monoclinic YRuSi2 in P21/m, No. 11 was studied in r²SCAN, where its reflectance (450 nm) equals 40 %, its reflectance (550 nm) equals 42 %, its reflectance (633 nm) equals 41 % and its reflectance (650 nm) equals 42 %. Within r²SCAN, tetragonal Pd2CuAl in P4/mmm, No. 123 is found to have a reflectance (450 nm) of 51 %, a reflectance (550 nm) of 60 %, a reflectance (633 nm) of 62 % and a reflectance (650 nm) of 63 %. MnPd5Sb in P4/mmm was studied in r²SCAN, where its reflectance (450 nm) equals 58 %, its reflectance (550 nm) equals 60 %, its reflectance (633 nm) equals 64 % and its reflectance (650 nm) equals 64 %. Within r²SCAN, monoclinic Ca2Pt2InSn3 in Cm, No. 8 is found to have a reflectance (450 nm) of 54 %, a reflectance (550 nm) of 52 %, a reflectance (633 nm) of 52 % and a reflectance (650 nm) of 51 %. Within r²SCAN, orthorhombic Y3GeO2 in Immm, No. 71 is found to have a reflectance (450 nm) of 33 %, a reflectance (550 nm) of 32 %, a reflectance (633 nm) of 35 % and a reflectance (650 nm) of 35 %. rhombohedral Mg4Pd2Pt in R-3m, No. 166 was studied in r²SCAN, where its reflectance (450 nm) equals 60 %, its reflectance (550 nm) equals 64 %, its reflectance (633 nm) equals 69 % and its reflectance (650 nm) equals 71 %. hexagonal AlZr4N3 in P63/mmc, No. 194 was studied in r²SCAN, where its reflectance (450 nm) equals 58 %, its reflectance (550 nm) equals 69 %, its reflectance (633 nm) equals 63 % and its reflectance (650 nm) equals 62 %. orthorhombic BaSrAgGe3 in Fmmm, No. 69 was studied in r²SCAN, where its reflectance (450 nm) equals 44 %, its reflectance (550 nm) equals 43 %, its reflectance (633 nm) equals 42 % and its reflectance (650 nm) equals 41 %. tetragonal LaSn2Ge in P4/mmm, No. 123 was studied in r²SCAN, where its reflectance (450 nm) equals 67 %, its reflectance (550 nm) equals 68 %, its reflectance (633 nm) equals 70 % and its reflectance (650 nm) equals 71 %. Within r²SCAN, trigonal CaGe2 in P-3m1, No. 164 is found to have a reflectance (450 nm) of 53 %, a reflectance (550 nm) of 47 %, a reflectance (633 nm) of 45 % and a reflectance (650 nm) of 45 %. Within r²SCAN, tetragonal Mo2MnGaN in P4/mmm, No. 123 is found to have a reflectance (450 nm) of 52 %, a reflectance (550 nm) of 54 %, a reflectance (633 nm) of 55 % and a reflectance (650 nm) of 56 %. monoclinic TiPd4Au2 in C2/m, No. 12 was studied in r²SCAN, where its reflectance (450 nm) equals 67 %, its reflectance (550 nm) equals 70 %, its reflectance (633 nm) equals 66 % and its reflectance (650 nm) equals 65 %. Within r²SCAN, tetragonal Ti2Pd5Cu in I4/mmm, No. 139 is found to have a reflectance (450 nm) of 61 %, a reflectance (550 nm) of 64 %, a reflectance (633 nm) of 66 % and a reflectance (650 nm) of 66 %. CoGaGe2 in Cmcm was studied in r²SCAN, where its reflectance (450 nm) equals 56 %, its reflectance (550 nm) equals 55 %, its reflectance (633 nm) equals 55 % and its reflectance (650 nm) equals 55 %. B11 TiAu was studied in r²SCAN, where its reflectance (450 nm) equals 48 %, its reflectance (550 nm) equals 56 %, its reflectance (633 nm) equals 57 % and its reflectance (650 nm) equals 56 %. Within r²SCAN, Hf6NiSi2 in P-62m is found to have a reflectance (450 nm) of 51 %, a reflectance (550 nm) of 50 %, a reflectance (633 nm) of 56 % and a reflectance (650 nm) of 56 %. Within r²SCAN, tetragonal Hf2CrRh in P4/mmm, No. 123 is found to have a reflectance (450 nm) of 45 %, a reflectance (550 nm) of 47 %, a reflectance (633 nm) of 51 % and a reflectance (650 nm) of 52 %. InSbSe2 in R-3m was studied in r2SCAN+rVV10, where its reflectance (450 nm) equals 62 %, its reflectance (550 nm) equals 69 %, its reflectance (633 nm) equals 72 % and its reflectance (650 nm) equals 72 %. Within r²SCAN, orthorhombic Ca2CuAu2 in Immm, No. 71 is found to have a reflectance (450 nm) of 48 %, a reflectance (550 nm) of 64 %, a reflectance (633 nm) of 71 % and a reflectance (650 nm) of 72 %. Within r²SCAN, hexagonal Hf3Pt2CuZn3 in P-62m, No. 189 is found to have a reflectance (450 nm) of 54 %, a reflectance (550 nm) of 56 %, a reflectance (633 nm) of 59 % and a reflectance (650 nm) of 59 %. Within r²SCAN, Ag2Au6Zn3 in C2/m is found to have a reflectance (450 nm) of 59 %, a reflectance (550 nm) of 77 %, a reflectance (633 nm) of 86 % and a reflectance (650 nm) of 87 %. rhombohedral MoGa5 in R-3c, No. 167 was studied in r²SCAN, where its reflectance (450 nm) equals 55 %, its reflectance (550 nm) equals 53 %, its reflectance (633 nm) equals 54 % and its reflectance (650 nm) equals 54 %. Within r²SCAN, orthorhombic SrYAu2Ga4 in Amm2, No. 38 is found to have a reflectance (450 nm) of 57 %, a reflectance (550 nm) of 55 %, a reflectance (633 nm) of 57 % and a reflectance (650 nm) of 58 %. Within r²SCAN, LaPtSn2 in Immm is found to have a reflectance (450 nm) of 47 %, a reflectance (550 nm) of 50 %, a reflectance (633 nm) of 48 % and a reflectance (650 nm) of 48 %.